zircon GdVO4 by DFT (r2SCAN) => computed bandgap energy 3.4 eV
ZnIn2CrO6 (P1) by r2SCAN+U => rms displacement u_rms of Zn along [100] at T = 298 K 0.076 angstrom, RMS atomic displacement (Zn, b axis, 298 K) 0.074 angstrom, rms displacement of Zn along c at 298 K 0.091 angstrom, rms displacement u_rms of In along [100] at T = 298 K 0.064 angstrom, RMS atomic displacement (In, b axis, 298 K) 0.064 angstrom, rms displacement of In along c at 298 K 0.069 angstrom
Ru6CoAl (Pm-3) by DFT (r2SCAN) => atomic volume 14 Å^3/atom
CsLiCdSe2 (I-4m2) by AM05 => computed bandgap energy 1.7 eV
glassy ITZO (Sn:In:Zn = 50:25:25) by r2SCAN+rVV10 (remark: a learned potential made the glass; this method failed its lab check; its conductivities tend to be low) => Allen–Feldman thermal conductivity κAF at T = 600 K 0.893 W/mK
Sn2Se3S (C2) by DFT (r2SCAN) => average electron effective mass 0.29 m₀
quadruple perovskite CaCu3Fe4O12 (Im-3) by DFT (r2SCAN) => Curie–Weiss θ -255 K
GeIBr2 (C2/m), at 3 GPa by rev-vdW-DF2 => atomic volume 31 Å^3/atom
C23H28NO3P (P1) by r2SCAN+rVV10 => mean net atomic charge of P from Bader analysis 3.78 e, mean net atomic charge of O from Bader analysis -1.42 e, mean net atomic charge of N from Bader analysis -1.66 e
Ba3LaS4 (P2/c) by r2SCAN+rVV10 => ρλ along the worst axis 37.7 ×10⁻¹⁶ Ω m²
Cs2RbBiTe3 (P2_13), temperature: 300, mass of: Rb, mass: 132.9 by Boltzmann equation in r2SCAN+rVV10, with Rb's mass set to 132.9 => wave-like tunneling fraction of the lattice thermal conductivity at 300 K from the Boltzmann transport equation in r2SCAN with the mass of one element altered 60.83 %, four-phonon contribution to the total scattering rate of heat-carrying phonons at 300 K with one element's mass modified (BTE, r2SCAN) 15.3 %, mean free path Λ50 at which the normalized cumulative κ_lat reaches 0.5 (r²SCAN BTE, one element's mass modified, T = 300 K) 5.3 nm, lattice thermal conductivity along the a axis at 300 K from the Boltzmann transport equation in r2SCAN with the atomic mass of one element changed 0.15 W/mK, phonon thermal conductivity along the b axis at T = 300 K from r²SCAN Boltzmann transport calculations with the mass of one atomic species modified 0.15 W/mK, c-axis lattice thermal conductivity at 300 K from the Boltzmann transport equation in r2SCAN with the atomic mass of one element altered 0.15 W/mK
Be3P2 (P42/nmc) by DFT (r2SCAN) => shortest Be–P bond length 2.15 angstrom
CSe2 (Pa-3) by HSE06+BSE => binding energy E_bind of the lowest momentum-direct exciton 1.768 eV
La6RhGe2 (P-62m) by DFT (r2SCAN) => G-modulus 18.7 GPa, elastic modulus (E) 50.2 GPa, Poisson ratio 0.34, density 6.95 g/cm^3, inverse volume compressibility 53.6 GPa, universal anisotropy factor AU 0.22
Mg5GaSn6 (Cmmm) by DFT (r2SCAN) => G-modulus 9.4 GPa, elastic modulus (E) 26.5 GPa, Poisson ratio 0.41, density 5.35 g/cm^3, inverse volume compressibility 50.5 GPa, universal anisotropy factor AU 2.5
Zn3Ga2 (R-3m) by DFT (r2SCAN) => ρλ along the worst axis 8.90 ×10⁻¹⁶ Ω m²
BiSiTe3 (P-31m) by r2SCAN+rVV10 => Te 5p orbital occupancy per atom 4.3, Te 5p-band center vs. VBM (occupied states) -2.53 eV
KxNa1−xTaO3 (x = 0.5)/LaScO3 interface, (001) orientation, at the in-plane lattice constant of Sr0.5Pb0.5Hf0.5Ti0.5O3 by a dielectric-dependent hybrid + spin-orbit coupling (remark: this method failed a lab check: barrier for electrons) => conduction band discontinuity ΔEc (positive if higher in LaScO3) 2.425 eV
orthorhombic Ca2Si by DFT (r2SCAN) => shortest Ca–Si bond length 2.98 angstrom
monolayer PtTe2 on Al(111) by r2SCAN+rVV10 => ideal work of separation (unrelaxed) 0.758 J m⁻², monolayer–substrate separation 2.686 angstrom, WF of the contact 4.093 eV, vacuum level shift on adding the 2D layer 0.410 eV
FeNi3Zn2 (P4/mmm) by DFT (r2SCAN) => CIE L* 81, a* 2, CIELAB b* (+ yellow, − blue) 5, CIELAB chroma C* 5
Y2Ag3AuIn2 (P-4m2) by DFT (r2SCAN) => density 9.182 g/cm^3, mean distance to the closest neighbouring atom 2.990 angstrom, unit-cell edge length a 4.921 angstrom, cell parameter along the c axis 6.931 angstrom, mean separation ⟨d⟩ between silver and its 8 closest neighbors 3.011 angstrom, mean separation ⟨d⟩ between gold and its 8 closest neighbors 3.006 angstrom
RbV3O8(001) (P2_1/m) by DFT (r2SCAN) => surface ionisation energy 6.1 eV
B2CSe (I-42d), pressurized to 5 GPa by DFT (r2SCAN) (remark: doubtful) => εs 10